First-principles data

Calculations on orthorhombic Ge3LaY [Cmcm] with r²SCAN yield a cell volume V (Z = 4) of 470.2 Å³.

With MACE-MPA-0 (machine-learned potential), we obtain for rhombohedral B12PSb [R3m] a cell volume V (hexagonal axes) of 411.4 Å³ and a number of atoms in the cell of 42.

With r2SCAN+rVV10, we obtain for monoclinic La3MoS6 [P21/m] a cell volume V (Z = 2) of 452.4 Å³.

Calculations on monoclinic Au4HfMn [C2/m] with optPBE-vdW yield a cell volume V (Z = 2) of 217.6 Å³.